DFT results

Q: What does DFT-r2SCAN give for CaLaAgF6 in P-6?
A: The volume of the unit cell (Z = 1) is 123.4 Å³.

Task: estimate the DFT-PBE result for MgCd₂Zn₂O₅ in C2/m, No. 12.
Answer: volume of the unit cell 231.2 Å³ and number of formula units Z 2

Q: What does PET-OMat-S (machine-learned potential) give for Sc₂CoSiGe in C2/m, No. 12?
A: The volume of the unit cell (Z = 4) is 331.2 Å³.

Q: What does DFT-r2SCAN give for MgAu₄Sn₅ in P3m1, No. 156?
A: The volume of the unit cell is 234.8 Å³ and the number of atoms in the cell is 10.